P42/mnm TiO2(101) on Cmcm InPO4(010) by r2SCAN+rVV10 => work of separation 0.973 J/m2, shortest interfacial contact distance 1.65 Å, interface dipole Δ -1.29 eV
Ba₃Nb₂O₁₂Re₂ [Pn3̄m] by HSE06 (remark: the magnetic order is undecided) => largest local moment 1.34 μ_B, magnetization 0.00 T, lowest energy among non-FM spin configurations, referenced to FM -158 meV per magnetic atom